* CrMo2Pd8 in #12: r2SCAN meta-GGA modulus of rigidity 79.1 GPa, Young's modulus (Y) 209 GPa, Poisson's ratio (μ) 0.32, volumetric mass density 11.1 g/cc, bulk modulus B 192 GPa, universal anisotropy index A^U 0.75
* Ba2NbVO6 in I4/mmm: r2SCAN+U modulus of rigidity 99.8 GPa, Young's modulus (Y) 249 GPa, Poisson's ratio (μ) 0.25, volumetric mass density 6.43 g/cc, bulk modulus B 165 GPa, universal anisotropy index A^U 0.06
* CuP2Sm in #139: r2SCAN meta-GGA modulus of rigidity 69.1 GPa, Young's modulus (Y) 171 GPa, Poisson's ratio (μ) 0.24, volumetric mass density 6.51 g/cc, bulk modulus B 109 GPa, universal anisotropy index A^U 0.08
* CaGeNb in #129: r2SCAN meta-GGA modulus of rigidity 37.4 GPa, Young's modulus (Y) 93.7 GPa, Poisson's ratio (μ) 0.25, volumetric mass density 5.16 g/cc, bulk modulus B 63.3 GPa, universal anisotropy index A^U 2.2
* Sr3Pd3Zn8 in Immm: r2SCAN meta-GGA modulus of rigidity 25.1 GPa, Young's modulus (Y) 64.1 GPa, Poisson's ratio (μ) 0.27, volumetric mass density 6.60 g/cc, bulk modulus B 39.5 GPa
* AlCo6Mn5 in #65: r2SCAN meta-GGA modulus of rigidity 126 GPa, Young's modulus (Y) 313 GPa
* Remeika phase La3Rh4Sn13: r2SCAN meta-GGA modulus of rigidity 50.9 GPa, Young's modulus (Y) 128 GPa, Poisson's ratio (μ) 0.26, volumetric mass density 8.35 g/cc, bulk modulus B 90.0 GPa, universal anisotropy index A^U 0.04
* DyFeTc in #74: r2SCAN meta-GGA modulus of rigidity 46 GPa, Young's modulus (Y) 124 GPa